HSE06 hybrid DFT run on YIn3Ge4O14 (space group R-3m) finished: computed energy gap = 3.6 eV
GGA-PBEsol run on Mg4Ta2Pd3Ir3 (space group P4/mmm) finished: computed energy gap = 0.0 eV
DD-RSH-CAM run on CsK2Cl3 (space group P-3m1) finished: computed energy gap = 8.7 eV
HSE06 hybrid DFT run on CH8N10 (space group P-1) finished: computed energy gap = 6.2 eV
HSE06 hybrid DFT run on MgTeO4 (space group P21/c) finished: computed energy gap = 3.4 eV
HSE06 hybrid DFT run on Ba2ThMoO6 (space group I4/m) finished: computed energy gap = 1.4 eV
HSE06 hybrid DFT run on NaGa(SO4)2 (space group C2/m) finished: computed energy gap = 6.6 eV
HSE06 hybrid DFT run on V2O4(OH) (space group C2/m) finished: computed energy gap = 1.7 eV
r2SCAN+U run on KUBr5 (space group C2/c) finished: computed energy gap = 1.9 eV
r2SCAN+rVV10 run on C8H8S4 (space group P21/c) finished: computed energy gap = 2.0 eV
r2SCAN+rVV10 run on Sn2Sb2Se5 (space group P-3m1) finished: computed energy gap = 0.3 eV
HSE06 hybrid DFT run on Mg2ZnBi2 (space group P3m1) finished: computed energy gap = 0.0 eV